Computed values

At the r2SCAN meta-GGA level, Ni8Ge (I4/mmm) shows a magnetic polarization J of 0.50 T and a spin polarization of the density of states at the Fermi level of -51 %.

According to r2SCAN meta-GGA, La₃Mg₂In intermetallic (P4/mmm) has a magnetic polarization J of 0.013 T and a spin polarization of the density of states at the Fermi level of -4 %.

According to r2SCAN meta-GGA, RhPd₈Zn₂ intermetallic (C2/m) has a magnetic polarization J of 0.12 T and a spin polarization of the density of states at the Fermi level of -8 %.

At the r2SCAN meta-GGA level, Co5Ni5Pt2 (C2/m) shows a magnetic polarization J of 1.18 T and a spin polarization of the density of states at the Fermi level of -51 %.

At the r2SCAN meta-GGA level, Ni₆PtGa intermetallic (P6̄m2) shows a magnetic polarization J of 0.47 T and a spin polarization of the density of states at the Fermi level of -64 %.

At the r2SCAN meta-GGA level, GdCuAl intermetallic (P6̄2m) shows a magnetic polarization J of 1.55 T and a spin polarization of the density of states at the Fermi level of 4 %. In experiments on it, the saturation moment per atom is 2.33 μB (Fe2P type, printed per rare-earth atom).

At the r2SCAN+rVV10 level, Yb₄Bi₃ intermetallic (I4̄3d) shows a magnetic polarization J of 0.048 T and a spin polarization of the density of states at the Fermi level of -94 %.

According to r2SCAN meta-GGA, Fe₄Pd₁₅Ag intermetallic (P4/mmm) has a magnetic polarization J of 0.74 T and a spin polarization of the density of states at the Fermi level of -56 %.